1. NiSiO3 (C2/c): DFT-r2SCAN cell volume V 426.7 Å³, number of atoms in the cell 40
2. O3-NaVS2 (R-3m): DFT-PBEsol (remark: not the ground state) cell volume V (hexagonal axes, 12 atoms) 209.7 Å³, volume per atom 17.47 Å³